{"compound": "SbAsTeSe₂", "space_group": "Cm, monoclinic", "method": "r²SCAN+D3(BJ)", "conventional cell volume [Å³]": 557.7, "number of atoms in the cell": 20, "volume per atom [Å³]": 27.88}
{"compound": "Cd8SeTe7", "space_group": "Pmm2", "method": "Stillinger-Weber (force field)", "cell volume V [Å³]": 530.3, "number of formula units Z": 1, "volume per atom [Å³]": 33.15}